DFT results

At the DFT-r2SCAN level, LaYCu (#107) shows a worst-axis resistivity scaling figure of merit ρ0 × λ of 28.8 ×10⁻¹⁶ Ω m². At the r2SCAN+rVV10 level, BaNiIn (#11) shows a worst-axis resistivity scaling figure of merit ρ0 × λ of 56.8 ×10⁻¹⁶ Ω m². According to DFT-r2SCAN, CrPt₈Ga₂ (#12) has a worst-axis resistivity scaling figure of merit ρ0 × λ of 28.3 ×10⁻¹⁶ Ω m². At the DFT-r2SCAN level, Sr₃Ag₉Al₂ (#71) shows a worst-axis resistivity scaling figure of merit ρ0 × λ of 26.7 ×10⁻¹⁶ Ω m². At the DFT-r2SCAN level, Ca₃LaIn₂ (#26) shows a worst-axis resistivity scaling figure of merit ρ0 × λ of 50.5 ×10⁻¹⁶ Ω m². According to DFT-r2SCAN, TiNb₅ (#12) has a worst-axis resistivity scaling figure of merit ρ0 × λ of 7.66 ×10⁻¹⁶ Ω m². At the DFT-r2SCAN level, Fe₂MoSi (#123) shows a worst-axis resistivity scaling figure of merit ρ0 × λ of 32.2 ×10⁻¹⁶ Ω m². According to DFT-r2SCAN, La8Zn2Si (C2/m) has a worst-axis resistivity scaling figure of merit ρ0 × λ of 31.5 ×10⁻¹⁶ Ω m². According to r2SCAN+U+rVV10, Li₂AgMnBr₆ (#1) has a worst-axis resistivity scaling figure of merit ρ0 × λ of 155 ×10⁻¹⁶ Ω m² and a charge-current spin polarization Pj of 100 %. At the DFT-r2SCAN level, Ca3Mg7Pt4 (C2/m) shows a worst-axis resistivity scaling figure of merit ρ0 × λ of 26.0 ×10⁻¹⁶ Ω m². At the DFT-r2SCAN level, Sc₄Co₃Ni (#123) shows a worst-axis resistivity scaling figure of merit ρ0 × λ of 14.8 ×10⁻¹⁶ Ω m² and a charge-current spin polarization Pj of 68 %. At the DFT-r2SCAN level, WCo₂Rh (#63) shows a worst-axis resistivity scaling figure of merit ρ0 × λ of 21.2 ×10⁻¹⁶ Ω m². According to DFT-r2SCAN, BaIn3Ga (I4mm) has a worst-axis resistivity scaling figure of merit ρ0 × λ of 55.8 ×10⁻¹⁶ Ω m². According to r2SCAN+rVV10, Ca₂SnBi₅ (#65) has a worst-axis resistivity scaling figure of merit ρ0 × λ of 12.7 ×10⁻¹⁶ Ω m². At the DFT-r2SCAN level, Ti₃SiCN (#164) shows a worst-axis resistivity scaling figure of merit ρ0 × λ of 41.5 ×10⁻¹⁶ Ω m². At the DFT-r2SCAN level, Y₂Rh₃Al₅ (#36) shows a worst-axis resistivity scaling figure of merit ρ0 × λ of 48.6 ×10⁻¹⁶ Ω m². At the DFT-r2SCAN level, YSc (#62) shows a worst-axis resistivity scaling figure of merit ρ0 × λ of 29.2 ×10⁻¹⁶ Ω m² and a charge-current spin polarization Pj of 0.0 %. At the DFT-r2SCAN level, ThMg₃Rh₄ (#166) shows a worst-axis resistivity scaling figure of merit ρ0 × λ of 41.8 ×10⁻¹⁶ Ω m². According to DFT-r2SCAN, Sc₈GeP₃Te₄ (#166) has a worst-axis resistivity scaling figure of merit ρ0 × λ of 50.4 ×10⁻¹⁶ Ω m². At the DFT-r2SCAN level, InTaS₂ (#187) shows a worst-axis resistivity scaling figure of merit ρ0 × λ of 38.0 ×10⁻¹⁶ Ω m². According to DFT-r2SCAN, V₆Mo₅Pt (#71) has a worst-axis resistivity scaling figure of merit ρ0 × λ of 13.8 ×10⁻¹⁶ Ω m². According to DFT-r2SCAN, Zr₅Al (#65) has a worst-axis resistivity scaling figure of merit ρ0 × λ of 16.5 ×10⁻¹⁶ Ω m². According to DFT-r2SCAN, B11 TiAg (P4/nmm) has a worst-axis resistivity scaling figure of merit ρ0 × λ of 21.0 ×10⁻¹⁶ Ω m². According to DFT-r2SCAN, V3PdC (C2/m) has a worst-axis resistivity scaling figure of merit ρ0 × λ of 30.8 ×10⁻¹⁶ Ω m².